Computed values

r2SCAN+rVV10 predicts that RbZnSb (P63/mmc, #194) has a unit cell volume of 197.1 Å³, a number of atoms in the cell of 6 and a volume per atom of 32.85 Å³.
r²SCAN predicts that Sc2Ru3Co (R-3m, #166) has a unit cell volume (hexagonal axes) of 279.8 Å³ and a number of atoms in the cell of 18.